Within r²SCAN, the random-alloy phase of AuₓPt₁₋ₓAl₂ (x = 0.476) (Fm3̄m, No. 225) is found to have a mean nearest neighbour distances (Au–Al) of 2.61 Å and a mean nearest neighbour distances (Pt–Al) of 2.55 Å.
Within r²SCAN+U, the random-alloy phase of SrₓCa₁₋ₓV₃O₇ (x = 0.75) (Pnma, No. 62) is found to have a mean nearest neighbour distances (Sr–O) of 2.56 Å and a mean nearest neighbour distances (Ca–O) of 2.46 Å.
Within r²SCAN+rVV10, the random-alloy phase of WₓTe₁₋ₓS₂ (x = 0.949) (R3m, No. 160) (remark: The semilocal gap was 0.05 eV narrower at other k-points than at the end members' valleys, so the gap is too wide by about that) is found to have a mean nearest neighbour distances (W–S) of 2.41 Å and a mean nearest neighbour distances (Te–S) of 2.63 Å.
The random-alloy phase of YₓLa₁₋ₓB₄ (x = 0.5) (P4/mbm, No. 127) was studied in r²SCAN, where its mean nearest neighbour distances (Y–B) equals 2.86 Å and its mean nearest neighbour distances (La–B) equals 2.88 Å.
The random-alloy phase of BaₓCa₁₋ₓMoO₄ (x = 0.65) (I4₁/a, No. 88) was studied in r²SCAN, where its mean nearest neighbour distances (Ba–O) equals 2.73 Å and its mean nearest neighbour distances (Ca–O) equals 2.54 Å.
Within r²SCAN, the random-alloy phase of CaCuRhSi₂ (I4/mmm, No. 139) is found to have a mean nearest neighbour distances (Cu–Si) of 2.39 Å and a mean nearest neighbour distances (Rh–Si) of 2.38 Å.
Within r²SCAN, a random alloy of Y1.5Sc0.5O3 (Ia-3) is found to have a mean nearest neighbour distances (Y–O) of 2.27 Å and a mean nearest neighbour distances (Sc–O) of 2.17 Å.
The random-alloy phase of CoₓMn₁₋ₓSi (x = 0.75) (P2₁3, No. 198) was studied in r²SCAN, where its mean nearest neighbour distances (Co–Co) equals 2.71 Å, its mean nearest neighbour distances (Co–Mn) equals 2.73 Å, its mean nearest neighbour distances (Co–Si) equals 2.37 Å, its mean nearest neighbour distances (Mn–Mn) equals 2.69 Å and its mean nearest neighbour distances (Mn–Si) equals 2.38 Å.
The random-alloy phase of GaₓIn₁₋ₓTaO₄ (x = 0.1) (P2/c, No. 13) was studied in r²SCAN, where its mean nearest neighbour distances (Ga–O) equals 2.03 Å and its mean nearest neighbour distances (In–O) equals 2.17 Å.
The random-alloy phase of Sr(GdₓY₁₋ₓ)₂O₄ (x = 0.625) (Pnma, No. 62) was studied in r²SCAN, where its mean nearest neighbour distances (Gd–O) equals 2.33 Å and its mean nearest neighbour distances (Y–O) equals 2.30 Å.
Within r²SCAN, the random-alloy phase of FeₓCo₁₋ₓSn₂ (x = 0.75) (I4/mcm, No. 140) is found to have a mean nearest neighbour distances (Fe–Fe) of 2.64 Å, a mean nearest neighbour distances (Fe–Co) of 2.69 Å, a mean nearest neighbour distances (Fe–Sn) of 2.80 Å, a mean nearest neighbour distances (Co–Co) of 2.77 Å and a mean nearest neighbour distances (Co–Sn) of 2.76 Å.
Within r²SCAN, the random-alloy phase of CuAlₓIn₁₋ₓS₂ (x = 0.25) (I4̄2d, No. 122) is found to have a mean nearest neighbour distances (Al–S) of 2.29 Å and a mean nearest neighbour distances (In–S) of 2.48 Å.
A random alloy of Sc1.958Al0.042O3 (Ia-3) was studied in r²SCAN, where its mean nearest neighbour distances (Sc–O) equals 2.12 Å and its mean nearest neighbour distances (Al–O) equals 1.99 Å.
The random-alloy phase of LuVₓNi₁₋ₓO₃ (x = 0.625) (Pnma, No. 62) was studied in r²SCAN+U, where its mean nearest neighbour distances (V–O) equals 1.97 Å and its mean nearest neighbour distances (Ni–O) equals 2.06 Å.
Within r²SCAN+U, a random alloy of YTi0.125Al0.875O3 (Pnma) is found to have a mean nearest neighbour distances (Ti–O) of 2.01 Å and a mean nearest neighbour distances (Al–O) of 1.92 Å.
The random-alloy phase of InLuO₃ (Ia3̄, No. 206) was studied in r²SCAN, where its mean nearest neighbour distances (In–O) equals 2.20 Å and its mean nearest neighbour distances (Lu–O) equals 2.23 Å.